Computed values

formula & symmetry & case & functional & E$_{vac}$ − E$_{CBM}$ [eV] \\
\hline
K$_3$BiO$_4$ & P$\bar{1}$ & (010) slab, 12.3 Å thick layer & r2SCAN & 3.4 \\